Calculated properties

Task: estimate the r²SCAN result for tetragonal HfAg2GeO5 (P4_1).
Answer: magnetic moment per atom 0.00 Bohr magnetons per atom

Q: What does r²SCAN+rVV10 give for orthorhombic PaScLiSe4 (Imma)?
A: The magnetic moment per atom is 0.00 Bohr magnetons per atom.

Task: estimate the GGA-PBEsol result for tetragonal IrTi2Li (P4/nmm) (remark: the magnetic order is undecided).
Answer: magnetic moment per atom 0.15 Bohr magnetons per atom

Q: What does r²SCAN+rVV10 give for orthorhombic MnSbTe3 (Pnma)?
A: The magnetic moment per atom is 0.80 Bohr magnetons per atom.